DFT results

Formula & Symmetry & Case & Theory & Result \\
\hline
ordered Ga$_{0.5}$Al$_{0.5}$N & #156 & valence-band holes & r²SCAN+SOC & thermopower S with 1e+18 carriers/cm³ at room temperature 624 μV/K; thermopower S with 1e+19 carriers/cm³ at room temperature 426 μV/K; thermopower S with 1e+20 carriers/cm³ at room temperature 235 μV/K; thermopower S with 1e+21 carriers/cm³ at room temperature 92 μV/K \\
Ta$_4$Sn$_3$O$_{13}$ & #146 & temperature: 300 & r²SCAN & κ$_{lat}$ along the highest-conductivity axis (T = 300 K, r²SCAN) 1.45 W m-1 K-1; isotropic average of the lattice thermal conductivity tensor at room temperature without isotopic disorder (phonon Boltzmann equation, r2SCAN meta-GGA) 1.33 W m-1 K-1; 4-phonon to total scattering rate ratio for heat-carrying modes (phonon BTE, r2SCAN, 300 K) 20.4 %; Λ at κ$_{cum}$/κ$_L$ = 0.5 (r2SCAN phonon BTE, 300 K) 4.6 nm; a-axis lattice thermal conductivity at room temperature (r2SCAN, phonon BTE) 1.45 W m-1 K-1; lattice contribution to the thermal conductivity along b at room temperature (Boltzmann transport, r2SCAN meta-GGA) 1.45 W m-1 K-1 \\